crystal	space group	functional	remark	result
Al2CaSrSi2N6	P1	HSE06	-	high-frequency dielectric constant 4.34; refractive index 2.08; birefringence 0.052; normal-incidence reflectivity from ε∞ 0.123; electronic polarizability 18.1 Å³ per formula unit
olivine-type dicalcium germanate	-	HSE06	-	high-frequency dielectric constant 2.86; refractive index 1.69; birefringence 0.048; normal-incidence reflectivity from ε∞ 0.066; electronic polarizability 9.25 Å³ per formula unit
BaAg2SiSe4	I-42m	r²SCAN and r²SCAN+rVV10	has imaginary modes	high-frequency dielectric constant 6.63; ionic dielectric constant 3.99; refractive index 2.58; birefringence 0.241; normal-incidence reflectivity from ε∞ 0.194; electronic polarizability 32.0 Å³ per formula unit
AlCoAg2F7	P-1	r²SCAN+U and HSE06	-	high-frequency dielectric constant 2.41; refractive index 1.55; birefringence 0.007; normal-incidence reflectivity from ε∞ 0.047; electronic polarizability 10.6 Å³ per formula unit; maximum polar LO phonon wavenumber 681 1/cm
Y3VO5(OH)3	P21/m	r²SCAN+U and HSE06	-	high-frequency dielectric constant 3.59; ionic dielectric constant 8.67; refractive index 1.90; birefringence 0.027; normal-incidence reflectivity from ε∞ 0.096; electronic polarizability 18.0 Å³ per formula unit
tavorite-type lithium iron sulfate fluoride	-	r²SCAN+U and HSE06	-	high-frequency dielectric constant 2.51; ionic dielectric constant 4.27; refractive index 1.58; birefringence 0.032; normal-incidence reflectivity from ε∞ 0.051; electronic polarizability 7.29 Å³ per formula unit
MgAgF3	R-3c	r2SCAN	has imaginary modes	high-frequency dielectric constant 2.58; ionic dielectric constant 6.65; refractive index 1.61; birefringence 0.001; normal-incidence reflectivity from ε∞ 0.054; electronic polarizability 4.90 Å³ per formula unit
Al2BaTe2Se2	Cccm	r²SCAN and r²SCAN+rVV10	-	high-frequency dielectric constant 5.45; ionic dielectric constant 3.68; refractive index 2.33; birefringence 0.271; normal-incidence reflectivity from ε∞ 0.160; electronic polarizability 32.1 Å³ per formula unit